DFT results

r²SCAN predicts that AlV4MgC2 (P-6m2, No. 187) has a V 3d orbital occupancy per atom of 3.9, a centroid of the occupied V 3d PDOS (E_F = 0) of -2.40 eV, an Al 3p orbital occupancy per atom of 2.3, a centroid of the occupied Al 3p PDOS (E_F = 0) of -3.41 eV, a C 2p orbital occupancy per atom of 3.3 and a centroid of the occupied C 2p PDOS (E_F = 0) of -4.59 eV. r²SCAN predicts that FrLaC2O6 (C2/c, No. 15) has a ΔE_hull of 0.0 meV per atom, a crystallographic density D_x of 4.94 g/cm^3 and a formation energy with SOC of -2.285 eV atom⁻¹. r²SCAN predicts that LiSrP (P63/mmc) has a magnetization M of 0.0 μB/atom. r2SCAN+U predicts that CoPt3O6 (Cmmm) has a closest Pt–O contact distance of 1.97 Å and a closest Co–O contact distance of 2.17 Å. HSE gives a vacant Y site (Va_Y) in BiY3Se6 (P21/m, No. 11) (Wyck. 2e, frac. coords [0.34, 0.25, 0.92]) (remark: further charges may be stable) a (+3/+1) charge transition level above the VBM of 0.44 eV, a (+3/+1) charge transition level below the CBM of 1.70 eV, a (+1/-3) charge transition level above the VBM of 0.76 eV and a (+1/-3) charge transition level below the CBM of 1.39 eV. r²SCAN predicts that strontium closo-dodecaborate (SrB12H12) (P31c, No. 159) has a highest polar longitudinal optical phonon frequency of 2610 1/cm. r2SCAN+rVV10 gives In6I3BrCl2 (C2/m) a mean net atomic charge of In from Bader analysis of 0.65 e, a mean net atomic charge of I from Bader analysis of -0.58 e, a mean net atomic charge of Br from Bader analysis of -0.70 e and a mean net atomic charge of Cl from Bader analysis of -0.74 e. r²SCAN gives PtPd14Ni (Amm2, No. 38) a partial DOS of Ni 3d states at E_F per eV and Ni atom of 0.92, a partial DOS of Pd 4d states at E_F per eV and Pd atom of 1.10 and a partial DOS of Pt 5d states at E_F per eV and Pt atom of 1.10. r2SCAN+U predicts that Pu2ZnF8 (C2/m, No. 12) has a magnetization M of 0.0 μB/atom. r²SCAN gives La replacing Hf complexed with a F interstitial (La_Hf–F_i) in monoclinic hafnium(IV) oxide (P21/c, No. 14) a metastable (-1/-2) charge transition level above the VBM of 0.89 eV. r2SCAN+rVV10 predicts that MnMo6Te6 (C2/m) has a Te 5p orbital occupancy per atom of 4.4 and a centroid of the occupied Te 5p PDOS (E_F = 0) of -3.38 eV. Meep, on r2SCAN+rVV10 gives BiLa3Te2 (Cmmm, No. 65) a wire-grid polarisation extinction ratio for 193 nm light of 21.3 dB and a wire-grid transmittance T at λ = 193 nm of 29 %.